DFT results

We ran r²SCAN+U on UNa2KBr6 (R3) and found that its energy above hull (E_hull) is 30 meV/atom and its mass density is 3.87 g/cc.
We ran r²SCAN+rVV10 on Si0.87Mg0.13O0.877N0.662 glass (remark: a learned potential made the glass; this method failed its lab check; its conductivities tend to be low) and found that its AF thermal conductivity at 100 K is 0.460 W m-1 K-1, its AF thermal conductivity at 150 K is 0.705 W m-1 K-1, its AF thermal conductivity at 200 K is 0.886 W m-1 K-1, its AF thermal conductivity at 250 K is 1.02 W m-1 K-1, its AF thermal conductivity at 400 K is 1.26 W m-1 K-1 and its AF thermal conductivity at 500 K is 1.34 W m-1 K-1.
When Cu2Ta3N (P4_132) is calculated with DFT-r2SCAN, the formation enthalpy is -0.48 eV/atom.
When Sn4NiCo2 (R-3m) is calculated with MACE-MPA-0 (machine-learned potential), the lowest zone-center optical phonon frequency (negative if imaginary) is 84.03 cm⁻¹.
We ran DFT-r2SCAN on Sn2PdNiSr (I-4m2) and found that its density of states at the Fermi level with spin-orbit coupling is 0.58 per eV per atom.
We ran r²SCAN with HSE06 band edges on a Mg substitutional on Cu in CuLaS2 (P2_1/c) (in the growth environment that most promotes this defect) (remark: further charges may be stable) and found that its formation energy at the VBM for charge state +1 is -0.07 eV and its formation energy at the VBM for charge state 0 is 2.10 eV.
We ran r²SCAN with HSE06 band edges on the Hf vacancy in HfTiO4 (hafnium titanate) (P-1) (in the growth environment that most promotes this defect) and found that its formation energy at the VBM for charge state +4 is 4.15 eV, its formation energy at the VBM for charge state +3 is 4.02 eV, its formation energy at the VBM for charge state +2 is 4.77 eV, its formation energy at the VBM for charge state +1 is 5.55 eV, its formation energy at the VBM for charge state -1 is 8.39 eV and its formation energy at the VBM for charge state -2 is 10.47 eV.
We ran r²SCAN+U on ScMoB2O6 (R-3) and found that its lowest zone-centre optical mode frequency is 209 cm⁻¹.
We ran DFT-r2SCAN on Pb5CdS2Se4 (P1) and found that its lowest zone-center optical phonon frequency (negative if imaginary) is 36.70 cm⁻¹.
When a dilute Pd dopant in hcp ruthenium is calculated with DFT-r2SCAN (remark: it replaces Ru), the solution enthalpy referenced to the pure solute element is 0.65 eV, the solution energy referenced to the solute chemical potential at saturation is 0.65 eV, the volume change is 1.2 Å³ per solute atom and the binding energy Eb of the most strongly bound adjacent solute–vacancy pair is 0.25 eV.
We ran DFT-HSE06 on interstitial Ag in amorphous Nb2O5 (remark: this method missed its lab check; a learned potential made the glass) and found that its 1σ site-to-site variation in the vertical trap level above EV, charge state change +2 to +1 is 0.38 eV.
We ran DFT-r2SCAN on Co6Pt12Cu (R-3) and found that its theoretical band gap with SOC is 0.00 eV.
We ran DFT-r2SCAN on Al4ZnRu3 (P4/mmm) and found that its interband contribution to ε2 at 3 eV is 9.5 and its interband contribution to ε2 at 5 eV is 8.0.
When a neutral La interstitial in LaYGa2Al2 (P-3m1) (24-atom cell) is calculated with AM05, the N(E) within ~0.4 eV of EF is 0.439 states/eV per atom.
When VNiMg14O16 (Pmmm) is calculated with r²SCAN+U, the average QTAIM atomic volume of Mg is 4.5 Å³, the average QTAIM atomic volume of Ni is 8.6 Å³, the average QTAIM atomic volume of V is 9.3 Å³ and the average QTAIM atomic volume of O is 13.7 Å³.
When AlNi6Ca2O14 (P2_1/m) is calculated with DFT-r2SCAN, the formation enthalpy is -1.62 eV/atom.